| crystal | space group | case | method | remark | result |
|---|---|---|---|---|---|
| NaMg3(HPO4)2(PO4) | C2/c | - | DFT-r2SCAN | - | modulus of the hydrogen nuclear quadrupole coupling e²Qq/h 0.103 MHz; H NQR frequency ν_NQR (highest line) 0.085 MHz |
| VP | P-6m2 | - | DFT-PBEsol | - | G_VRH 117.5 GPa; E_VRH 291.6 GPa; single-crystal elastic constant C11 258.6 GPa; single-crystal elastic constant C12 101.5 GPa; single-crystal elastic constant C13 162.7 GPa; single-crystal elastic constant C33 398.6 GPa |
| Cs2EuNb6Br18 | R-3 | - | r2SCAN+rVV10 | - | computed energy gap 0.06 eV |
| AuInSn | F-43m | - | DFT-PBEsol | - | single-crystal elastic constant C44 15.83 GPa; Poisson's ratio (Voigt–Reuss–Hill average) 0.396; longitudinal sound velocity v_l (polycrystalline) 3.128 km s⁻¹; polycrystalline shear wave velocity 1.300 km s⁻¹; Θ_D (elastic) 151.9 K |
| AgZn2GaS4 | I-42m | - | DFT-r2SCAN | signs depend on the cell's orientation | r41 (electronic contribution) 1.47 pm/V; r63 (electronic contribution) 1.45 pm/V |
| EuGaGe | P63/mmc | - | DFT-r2SCAN | - | real permittivity ε′ at 633 nm 10; Im(ε) at 633 nm 16 |
| CdCN2 | R-3m | +3.6% shear strain between [11-20] and [1-100] | DFT-r2SCAN | - | lowest Γ-point phonon frequency excluding acoustic modes (imaginary reported as negative) 183.6 cm⁻¹; mean high-frequency relative permittivity 4.145; mean long-wavelength refractive index 2.036 |
| Tl2CdNp3O12 | C2/m | - | DFT-r2SCAN | - | heat of formation -2.27 eV/atom |